| Compound | Symmetry | Method | Remark | Result |
|---|---|---|---|---|
| orthorhombic IrKO3 | Cmcm, No. 63 | r2SCAN | - | unit cell volume 258.6 Å³; number of formula units Z 4; volume per atom 12.93 Å³ |
| tetragonal S4SnZr | P-4m2, No. 115 | PET-MAD-S 1.6 (machine-learned potential) | - | unit cell volume (6 atoms) 132.3 Å³; volume per atom 22.05 Å³ |
| orthorhombic Nb2O7Sr2 | Cmc21, No. 36 | r2SCAN | - | unit cell volume 610.7 Å³; number of atoms in the cell 44 |
| rhombohedral Nb3O | R-3c, No. 167 | r2SCANh | - | unit-cell volume (hexagonal axes, 24 atoms) 354.5 Å³ |
| Hg3SnPb2As3Sb3 | Cm | SG4 | - | cell volume (Z = 2) 762.8 Å³ |
| fcc Zr | - | PET-OMAD-S (machine-learned potential) | - | volume of the conventional unit cell (4 atoms) 88.84 Å³; volume per atom 22.21 Å³ |
| rhombohedral NbZn17Zr | R3m, No. 160 | r2SCAN | - | volume of the unit cell (hexagonal axes) 825.4 Å³; number of formula units Z 3 |
| cubic AlHg7 | Fm-3m, No. 225 | PET-OMAD-S (machine-learned potential) | - | conventional cell volume 714.2 Å³; number of formula units Z 4; volume per atom 22.32 Å³ |
| monoclinic CGe6Sn | Cm, No. 8 | PET-OMAD-S (machine-learned potential) | - | cell volume V (Z = 2) 331.6 Å³ |
| rhombohedral ClF2K | R-3m, No. 166 | HISS | doubtful: the cell's symmetry or starting geometry may have kept it from a lower structure | unit cell volume (hexagonal axes, 12 atoms) 277.7 Å³ |
| Cs2K2NaLi3Te4 | Fmm2 | vdW-DF2 | - | unit cell volume 1755 Å³; number of formula units Z 4; volume per atom 36.56 Å³ |
| orthorhombic O3SrZr | Pnma, No. 62 | HSEsol | - | unit cell volume 269.6 Å³; number of formula units Z 4; volume per atom 13.48 Å³ |
| tetragonal Co4PtTi5 | P4/mmm, No. 123 | PBEsol | - | unit cell volume 131.8 Å³; number of formula units Z 1 |
| cubic Al4MgSe8Zn | F-43m, No. 216 | SevenNet-l3i5 (machine-learned potential) | - | unit cell volume 1248 Å³; number of formula units Z 4 |
| Y3Ni2Si2 | Immm | r2SCAN | - | conventional cell volume (14 atoms) 281.6 Å³; volume per atom 20.12 Å³ |
| trigonal Ge4Ni6Pt | P3m1, No. 156 | PBEsol | - | unit cell volume 142.2 Å³; number of atoms in the cell 11 |